- Ba2Zn2I in R-3m: r²SCAN+rVV10 ε1 at 633 nm -1.7, ε″(633 nm) 7.0
- InAuNi2 in Fm-3m: r²SCAN ε1 at 633 nm -4.0, ε″(633 nm) 12
- Ga3Pd2Mg4 in C2/m: r²SCAN ε1 at 633 nm -14, ε″(633 nm) 19
- AuCo2MnN in P4/mmm: r²SCAN ε1 at 633 nm 5.9, ε″(633 nm) 20
- CuCo2Se4 in C2/m: r²SCAN ε1 at 633 nm 3.2, ε″(633 nm) 24
- BaIrZnIn2 in P4/mmm: r²SCAN ε1 at 633 nm 11, ε″(633 nm) 17
- La2AgAuGe2 in P3m1: r²SCAN ε1 at 633 nm -1.4, ε″(633 nm) 18
- Pt8Sr2P in Amm2: r²SCAN ε1 at 633 nm -6.1, ε″(633 nm) 24
- AuMg3N in Pm-3m: r²SCAN ε1 at 633 nm -11, ε″(633 nm) 9.4
- BaIr2Sn2 in I4/mmm: r²SCAN ε1 at 633 nm 2.6, ε″(633 nm) 16
- CuNi2Ta in I4/mmm: r²SCAN ε1 at 633 nm 15, ε″(633 nm) 32
- Ca2Sc2Ge2O in I4/mmm: r²SCAN ε1 at 633 nm 6.2, ε″(633 nm) 12